Compound, Symmetry, Functional, 50 K vibrational entropy [J/(mol K)], 100 K vibrational entropy [J/(mol K)], 200 K vibrational entropy [J/(mol K)], 298 K vibrational entropy [J/(mol K)], 600 K vibrational entropy [J/(mol K)], 1000 K vibrational entropy [J/(mol K)]
BiNiSe, P213, DFT (r2SCAN), 14.4, 43.5, 87.0, 115.2, 166.5, 204.3
I1 Na1 O6 Pb2, P21/c, DFT (r2SCAN), 42, 100, 195, 269, 423, 546
Ag5Mg3F12, P-62m, DFT (r2SCAN), 82, 208, 432, 600, 926, 1176
TbCo2B2, I4/mmm, DFT (r2SCAN), 6.5, 26.0, 67.0, 102.0, 177.5, 238.5